Formula & Symmetry & System & Theory & Remark & Result \\
\hline
CdPb$_{2}$S$_{2}$Se & P$\bar{3}$m1, trigonal & - & DFT (LDA) & - & electron band mass 0.24 m0 \\
CoHf$_{2}$In & C2/m, monoclinic & - & DFT (r2SCAN) & - & real part of the dielectric function at 633 nm 0.01; imaginary part of the dielectric function at 633 nm 19 \\
O$_{6}$RhSr$_{2}$Ta & I4/m, tetragonal & mobile holes (h⁺) & r2SCAN with spin–orbit coupling & The undoped crystal's own electrons and holes change the coefficient by 10 μV/K or more up to 10¹⁸ per cm³ at 900 K, and the second set's often at heavier doping and lower temperature too. Those values hang on the gap, and on giving electrons and holes the same relaxation time. r2SCAN usually makes a gap too narrow. HSE06 gives these bands a gap of 2.99 eV & thermoelectric power at 900 K and a carrier density of 1e+18 cm⁻³ 835 μV/K; thermoelectric power at 900 K and a carrier density of 1e+19 cm⁻³ 658 μV/K; thermoelectric power at 900 K and a carrier density of 1e+20 cm⁻³ 460 μV/K; thermoelectric power at 900 K and a carrier density of 1e+21 cm⁻³ 264 μV/K \\
Hf$_{7}$O$_{16}$Zr & P$\bar{1}$, triclinic & niobium at the zirconium position (NbZr) & r2SCAN with HSE06 band edges & - & ZPL energy for hole capture by the 0 charge state 3.64 eV; E$_{rel}$ (h⁺ capture at q = 0) 0.76 eV; mean phonon energy of the q → q + 1 hole-capture transition with q = 0 77 meV; Huang–Rhys factor (lower bound) for hole capture in the 0 charge state 9.8; peak photon energy emitted if hole capture by the 0 charge state is radiative 2.88 eV \\
BiCa$_{2}$F & P4/nmm, tetragonal & - & r2SCAN shifted to the HSE06 gap & - & calculated absorption onset relative to the band gap 0.57 eV; direct-transition absorption onset at α = 10 × 10⁴ cm⁻¹ 2.67 eV; α at 589 nm (direct transitions only) 3.7 per μm; ideal solar conversion efficiency of a 0.5 micron thick PV cell without phonon-assisted absorption 15.5 % \\
Bi$_{6}$O$_{20}$P$_{4}$Sr & P$\bar{1}$, triclinic & electron carriers & r2SCAN with spin–orbit coupling & - & maximum power factor divided by relaxation time at 300 K 9.9 ×10¹⁰ W/(m K² s); maximum power factor divided by relaxation time at 600 K 12 ×10¹⁰ W/(m K² s); maximum power factor divided by relaxation time at 900 K 12 ×10¹⁰ W/(m K² s) \\
BeCd$_{3}$S$_{2}$Te$_{2}$ & R3m, rhombohedral & - & DFT-PBEsol & - & min. optical phonon freq. at Γ (imag. as negative) 23.38 cm^-1 \\
CCo$_{3}$Sc & Pm$\bar{3}$m, cubic & - & DFT (r2SCAN) & - & phonon free energy F$_{ph}$(50 K) 52 meV/atom; phonon free energy F$_{ph}$(100 K) 50 meV/atom; phonon free energy F$_{ph}$(200 K) 38 meV/atom; phonon free energy F$_{ph}$(298 K) 17 meV/atom; phonon free energy F$_{ph}$(600 K) -85 meV/atom; phonon free energy F$_{ph}$(1000 K) -279 meV/atom \\
KMo$_{2}$O$_{8}$Pu & P$\bar{3}$m1, trigonal & - & r2SCAN+U & - & V/N 19 Å³/atom \\
Bi$_{2}$VY$_{6}$ & P$\bar{6}$2m, hexagonal & - & r2SCAN+rVV10 & - & plasma frequency 1.64 eV; Fermi velocity v$_{F}$ (rms) 2.33 ×10⁵ m/s; ρλ 45.9 ×10⁻¹⁶ Ω m²; smallest intraband plasma frequency 1.16 eV; max. plasma freq. 2.32 eV; electrical resistivity times electron mean free path (ρ·λ) for transport along the best axis 24.5 ×10⁻¹⁶ Ω m² \\
C$_{29}$H$_{32}$N$_{4}$O$_{4}$ & I$\bar{4}$, tetragonal & - & r2SCAN+rVV10 & - & m$_{e}$* in the ab plane 7.2 m0; electron effective mass along [001] 40 m0 \\
cubic zinc dioxide & - & - & DFT (r2SCAN) & - & single-axis rms displacement u$_{rms}$ (Zn, 0 K) 0.041 Å; single-axis rms displacement u$_{rms}$ (O, 0 K) 0.054 Å \\
C$_{12}$H$_{12}$O$_{3}$SeW & P$\bar{1}$, triclinic & - & r2SCAN+rVV10 & - & heat of formation -0.2 eV atom⁻¹ \\
Al$_{2}$Ti$_{3}$V & Cmmm, orthorhombic & - & r2SCAN with spin–orbit coupling & - & V orbital magnetic moment (spin quantization axis along b) -0.014 μB; V orbital moment for magnetization along the c axis -0.014 μB \\
Nb$_{14}$PtV & P4/mmm, tetragonal & - & DFT (r2SCAN) & - & calculated electronic band gap E$_{g}$ with SOC included 0.00 eV \\
Cd$_{4}$HgTe$_{5}$ & R3m, rhombohedral & interstitial boron atom ($\mathrm{B_{i}}$) & r2SCAN+rVV10 & may include the filling of a band & binding energy of an extra boron atom to the host lattice -2.75 eV \\
OPtZr$_{6}$ & P$\bar{1}$, triclinic & - & DFT (r2SCAN) & - & mean Bader charge on zirconium atoms 0.68 e; mean Bader charge on platinum atoms -2.56 e; mean Bader charge on oxygen atoms -1.49 e \\
GaO$_{3}$Rh & R$\bar{3}$, rhombohedral & temp. 600 K & DFT (r2SCAN) & - & frequency ω at which the normalized cumulative κ$_{L}$ reaches 50% 82 cm^-1; frequency ω at which the normalized cumulative κ$_{L}$ reaches 90% 202 cm^-1 \\
Ag$_{3}$Sc$_{2}$Y$_{3}$ & Immm, orthorhombic & - & DFT (r2SCAN) & - & heat of formation -0.2 eV atom⁻¹ \\
As$_{6}$Ga$_{5}$GeIn$_{2}$P$_{2}$ & P1, triclinic & near configuration & PET-MAD-S 1.6 (machine-learned potential) & - & binding energy E$_{b}$ of the defect pair (negative for attraction) 0.157 eV \\
AuKSe & Cmcm, orthorhombic & gold-on-potassium antisite defect (AuK) & r2SCAN+rVV10 with HSE06 band edges & - & ZPL energy for hole capture by the -2 charge state 1.83 eV; E$_{rel}$ (h⁺ capture at q = -2) 0.57 eV; mean phonon energy of the q → q + 1 hole-capture transition with q = -2 9 meV; Huang–Rhys factor (lower bound) for hole capture in the -2 charge state 61.9; classical barrier for nonradiative hole capture in charge state -2 0.69 eV; peak photon energy emitted if hole capture by the -2 charge state is radiative 1.26 eV \\
BaPtSn$_{2}$Zn & P4/nmm, tetragonal & - & DFT (r2SCAN) & - & density of states at the Fermi energy 0.37 per eV per atom \\
B$_{2}$Ba$_{2}$FeO$_{6}$ & P$\bar{1}$, triclinic & temp. 600 K & r2SCAN+U & - & lattice thermal conductivity κ$_{L}$ 1.3 W/mK; phonon thermal conductivity of the isotopically pure crystal 1.3 W/mK; phonon thermal conductivity κ$_{ph}$ in grains of size 100 nm 1.2 W/mK; phonon thermal diffusivity D$_{ph}$ 0.46 mm²/s; C$_{V}$/V 2.83 MJ/(m³ K); C$_{v}$-weighted anharmonic phonon linewidth as % of frequency 7.6 \\
MoNi & P4/nmm, tetragonal & keeping the TaNi lattice & DFT (r2SCAN) & - & min. optical phonon freq. at Γ (imag. as negative) -141.1 cm^-1 \\